Computed values

Calculations on AgCu2PS4 (space group Pmn2_1) (calculated at 300 K) with DFT-r2SCAN yield a lattice thermal conductivity of 1.2 W/(m K), an isotopically pure lattice thermal conductivity of 1.3 W/(m K), a lattice thermal conductivity in 100 nm grains of 0.80 W/(m K), a lattice thermal diffusivity of 0.62 mm²/s, an isochoric heat capacity of 2.00 MJ/(m³ K) and a heat capacity weighted anharmonic linewidth percent of frequency of 4.9.

With DFT-r2SCAN, we obtain for BaCoN3 (space group C2/m) (calculated at 300 K) a lattice thermal conductivity (c) of 1.5 W/(m K).